Simulation summary

Gd₆SiS₇ (space group R3) by r2SCAN => volume 22 Å³/atom